Computed values

r²SCAN predicts that TiN(111)/GaN(10-10) interface with C substituted for N (0.76×10¹⁴ per cm²) (remark: the contact is strongly strained; the reference site may not be converged; an idealized interface; this method failed its lab check on Si and Ge) has a bulk-to-interface segregation energy ΔE_seg (GaN bulk reference) of -1.05 eV and a bulk-to-interface segregation energy ΔE_seg (TiN bulk reference) of 0.58 eV.

HSE gives NiGe(010)/Ge(001) contact with Bi dopant atoms on interfacial Ge sites (1.55×10¹⁴ per cm²) (remark: the reference site may not be converged; an idealized interface; the same calculation in r2SCAN failed its lab check) a dopant segregation energy (interface minus Ge bulk) of -1.09 eV, a bulk-to-interface segregation energy ΔE_seg (NiGe bulk reference) of -0.92 eV and a partition energy in NiGe relative to Ge of -0.17 eV.

r²SCAN predicts that In in place of Si at the interface of SiO2 on Si(001), abrupt model (1.69×10¹⁴ per cm²) (remark: an idealized interface; this method failed its lab check) has a dopant segregation energy (interface minus Si bulk) of -0.10 eV.

r²SCAN predicts that Na as an interstitial at the interface of SiO2 on Si(001), abrupt model (1.69×10¹⁴ per cm²) (remark: a lone dopant may differ; an idealized interface; this method failed its lab check) has a dopant segregation energy (interface minus Si bulk) of -2.17 eV.

r²SCAN predicts that Si-site Sn at the interface of TiSi2(111) (C54 structure) with silicon (001) (0.56×10¹⁴ per cm²) (remark: an idealized interface; this method failed its lab check) has a dopant segregation energy (interface minus Si bulk) of -0.45 eV, a difference in dopant formation energy, interface minus bulk C54-TiSi2 of -1.28 eV and a change in n-type Schottky barrier height (doped − undoped) of -0.01 eV.

HSE gives Ge in place of Si at the interface of C54-TiSi2(111) on Si(001) (1.12×10¹⁴ per cm²) (remark: an idealized interface; the same calculation in r2SCAN failed its lab check) a dopant segregation energy (interface minus Si bulk) of -0.03 eV, a difference in dopant formation energy, interface minus bulk C54-TiSi2 of -0.31 eV, a dopant transfer energy from bulk Si to bulk C54-TiSi2 of 0.28 eV and a change in n-type Schottky barrier height (doped − undoped) of -0.01 eV.

HSE predicts that Si(111)/NiSi2(111) heterointerface of type B with N atoms occupying Si sites (1.95×10¹⁴ per cm²) (remark: another sort of site lies lower; an idealized interface; the same calculation in r2SCAN failed its lab check) has a dopant segregation energy (interface minus Si bulk) of -0.13 eV, a bulk-to-interface segregation energy ΔE_seg (NiSi2 bulk reference) of -0.67 eV, a partition energy in NiSi2 relative to Si of 0.54 eV and a change in n-type Schottky barrier height (doped − undoped) of -0.08 eV.

r²SCAN predicts that substitutional In on Ge or Si sites at the Ge/Si(110) interface (1.59×10¹⁴ per cm²) has a dopant segregation energy (interface minus Si bulk) of -0.40 eV, a dopant segregation energy (interface minus Ge bulk) of 0.04 eV and a solute energy difference (germanium interior minus silicon interior) of -0.45 eV.

r²SCAN predicts that Sb substituting for N at the In0.25Ga0.75N/GaN(0001) heterointerface (2.85×10¹⁴ per cm²) has a bulk-to-interface segregation energy ΔE_seg (GaN bulk reference) of -0.64 eV, a bulk-to-interface segregation energy ΔE_seg (In0.25Ga0.75N bulk reference) of -0.14 eV and a solute energy within In0.25Ga0.75N referenced to that within GaN of -0.50 eV.

r²SCAN predicts that C49-TiSi2(010)/Si(001) interface with interstitial F (1.69×10¹⁴ per cm²) (remark: another sort of site lies lower; the contact is strongly strained; a lone dopant may differ; an idealized interface; this method failed its lab check) has a dopant segregation energy (interface minus Si bulk) of -2.02 eV, a segregation energy from bulk C49-TiSi2 of -3.89 eV and a partition energy, bulk C49-TiSi2 minus bulk Si of 1.87 eV.

HSE gives platinum contact on beta-phase Ga2O3, Pt(110)/β-Ga2O3(100), with tin on the gallium site at the interface (1.89×10¹⁴ per cm²) (remark: the reference site may not be converged; a lone dopant may differ; an idealized interface; the same calculation in r2SCAN failed its lab check on Si and Ge) a segregation energy relative to bulk β-Ga2O3 of -1.81 eV.

r²SCAN predicts that B substituting for Ga or In at the In0.25Ga0.75N/GaN(0001) interface (2.85×10¹⁴ per cm²) has a bulk-to-interface segregation energy ΔE_seg (GaN bulk reference) of -0.66 eV, a bulk-to-interface segregation energy ΔE_seg (In0.25Ga0.75N bulk reference) of -0.07 eV, a solute energy within In0.25Ga0.75N referenced to that within GaN of -0.59 eV and a change in the band offsets of In0.25Ga0.75N relative to GaN of -0.15 eV.

r²SCAN gives platinum contact on beta-phase Ga2O3, Pt(110)/β-Ga2O3(100), with fluorine on the oxygen site at the interface (0.94×10¹⁴ per cm²) (remark: the reference site may not be converged; an idealized interface; this method failed its lab check on Si and Ge) a segregation energy relative to bulk β-Ga2O3 of -1.07 eV.

r²SCAN gives F as an interstitial at the interface of SiO2 on Si(001), rough model (1.69×10¹⁴ per cm²) (remark: another sort of site lies lower; a lone dopant may differ; an idealized interface; this method failed its lab check) a dopant segregation energy (interface minus Si bulk) of -1.75 eV and an upward shift of the SiO2 band edges relative to silicon caused by the dopant of -0.23 eV.